Crystal & Symmetry & Case & Functional & Remark & Acceptor transition level relative to the valence band maximum [eV] & min(E$_{T}$ − E$_{V}$, E$_{C}$ − E$_{T}$) for the deepest defect level [eV] \\
\hline
KCdAs & P4/nmm & vacancy on the K sublattice (V$_\text{K}$) & a hydrogen-like model (on r²SCAN+rVV10's band mass) & a hydrogen-like estimate & 0.05 & 0.05 \\